First-principles data

BaCu3O4 (space group Pm-3n); LAK; reflectance at 589 nm: 22.40 %; refractive index at 589 nm: 1.933; extinction coefficient at 589 nm: 1.167; refractive index at 193 nm: 1.478; extinction coefficient at 193 nm: 0.890
AuCd2SnBi (space group P3m1); DFT (r2SCAN); reflectance at 589 nm: 82.69 %; refractive index at 589 nm: 1.409; extinction coefficient at 589 nm: 5.173; refractive index at 193 nm: 0.588; extinction coefficient at 193 nm: 1.739
Pt4NiCu5 (space group P4/mmm); DFT-PBEsol; reflectance at 589 nm: 63.81 %; refractive index at 589 nm: 2.208; extinction coefficient at 589 nm: 3.757; refractive index at 193 nm: 1.373; extinction coefficient at 193 nm: 1.615
AgAu2InBi2 (space group P-4m2); PBEsol+D3; reflectance at 589 nm: 71.75 %; refractive index at 589 nm: 1.783; extinction coefficient at 589 nm: 4.183; refractive index at 193 nm: 0.929; extinction coefficient at 193 nm: 1.900
cubic TiAl3, ε_biax = +1.5% in the (001) plane, all other strains zero; WC; reflectance at 589 nm: 52.32 %; refractive index at 589 nm: 3.241; extinction coefficient at 589 nm: 3.034; refractive index at 193 nm: 0.611; extinction coefficient at 193 nm: 2.978
Cr2FePtNi2 (space group P4mm); MS1 (remark: doubtful); reflectance at 589 nm: 68.15 %; refractive index at 589 nm: 3.803; extinction coefficient at 589 nm: 4.970; refractive index at 193 nm: 1.156; extinction coefficient at 193 nm: 1.883
Ti2Rh8Zn3InGa2 (space group I4/mmm); DFT (r2SCAN); reflectance at 589 nm: 54.12 %; refractive index at 589 nm: 4.322; extinction coefficient at 589 nm: 3.059; refractive index at 193 nm: 1.354; extinction coefficient at 193 nm: 1.861
Zr3Pt2Si4 (space group C2/m); DFT (r2SCAN); reflectance at 589 nm: 52.83 %; refractive index at 589 nm: 3.436; extinction coefficient at 589 nm: 3.076; refractive index at 193 nm: 1.978; extinction coefficient at 193 nm: 2.244